Calculated properties

TiWRu$_{3}$Co$_{3}$ (P$\bar{4}$m2) / MACE-MPA-0 (machine-learned potential) / cell volume V (8 atoms) 105.0 Å³ / volume per atom 13.12 Å³
Rb$_{3}$CdBr$_{5}$ (I4/mcm) / r2SCAN+rVV10 / cell volume V (Z = 4) 1261 Å³
rock-salt HgTe (Fm-3m) / r2SCAN+rVV10 / cell volume V 222.7 Å³ / number of atoms in the cell 8
Sc2SbTe (P-6m2) / optPBE-vdW / cell volume V 105.3 Å³ / number of formula units Z 1
Dy-211 (BaDy$_{2}$CuO$_{5}$) / DFT-r2SCAN / cell volume V (36 atoms) 490.3 Å³
BaCoF4 (I41/a) / PBE+U / cell volume V 417.6 Å³ / number of atoms in the cell 24
SrBi$_{2}$O$_{6}$ (P$\bar{3}$1m) / PBE+D3 / cell volume V (Z = 1) 145.4 Å³
Cu$_{3}$FeSi$_{4}$ (R3) / PET-MAD-S 1.6 (machine-learned potential) / cell volume V (hexagonal axes, Z = 3) 288.8 Å³
Cd$_{2}$SnGeN$_{4}$ (I$\bar{4}$) / DFT-PBEsol / cell volume V 226.9 Å³ / number of atoms in the cell 16 / volume per atom 14.18 Å³
Ga$_{3}$PAs$_{2}$ (Cm) / MACE-MPA-0 (machine-learned potential) / cell volume V (Z = 4) 543.8 Å³ / volume per atom 22.66 Å³
yttrium monoaluminate (R$\bar{3}$c) / DFT-r2SCAN / cell volume V (hexagonal axes) 302.9 Å³ / number of formula units Z 6
ordered Hg$_{0.75}$Zn$_{0.25}$Te (Amm2) / rev-vdW-DF2 / cell volume V (16 atoms) 544.7 Å³
VWO$_{4}$ (P$\bar{1}$) / r2SCAN+U / cell volume V (12 atoms) 130.4 Å³
2H-carborundum (P6$_{3}$mc) / PBEsol+D3 / cell volume V (4 atoms) 41.29 Å³
BaIn$_{2}$Ge$_{2}$ (P$\bar{3}$m1) / DFT-r2SCAN / cell volume V (Z = 1) 142.6 Å³
Ga$_{2}$Al$_{3}$PSb$_{4}$ (C2) / DFT-r2SCAN / cell volume V 546.6 Å³ / number of formula units Z 2